Computed values

DFT (r2SCAN) run on RaNaPO4 in P3m1, no. 156 finished: energy above hull = 1 meV/atom, cohesive energy = 5.28 eV/atom, density = 5.48 g/cm³, formation energy with spin-orbit coupling = -2.804 eV/atom
r²SCAN+rVV10 run on C14H11N3O5 in P-1, no. 2 finished: energy above hull = 419 meV/atom, cohesive energy = 5.03 eV/atom, density = 1.51 g/cm³
DFT (r2SCAN) run on BaRb4Si3O9 in Ama2, no. 40 finished: energy above hull = 0.0 meV/atom, cohesive energy = 5.35 eV/atom, density = 4.06 g/cm³
DFT (r2SCAN) run on NpTh2Sr3N6 in C2/m, no. 12 finished: energy above hull = 9 meV/atom, cohesive energy = 5.67 eV/atom, density = 8.15 g/cm³, formation energy with spin-orbit coupling = -1.484 eV/atom
DFT (r2SCAN) run on AlSr2Si in Amm2, no. 38 finished: energy above hull = 20 meV/atom, cohesive energy = 3.39 eV/atom, density = 3.13 g/cm³